First-principles data

With HSE06, we obtain for Ag vacancy in AgInTe2 [I-42d] a transition level above valence band (0/-1) of 0.03 eV and a transition level below conduction band (0/-1) of 0.96 eV.
With HSE06, we obtain for O vacancy in ilmenite-type ZnSnO3 [R-3] (remark: further charges may be stable) a transition level above valence band (+2/0) of 2.57 eV and a transition level below conduction band (+2/0) of 0.78 eV.
Calculations on a K substitutional on Ba in Re3Ba5O15Cl [P6_3cm] (on the 6c site with fractional coordinates (0.26, 0, 0.24)) with r2SCAN with HSE06 band edges yield a transition level above valence band (0/-1) of 1.09 eV and a transition level below conduction band (0/-1) of 3.01 eV.
With HSE06, we obtain for interstitial H in Mg3B2O6 [Pnnm] a transition level above valence band (+1/-1) of 4.51 eV and a transition level below conduction band (+1/-1) of 2.76 eV.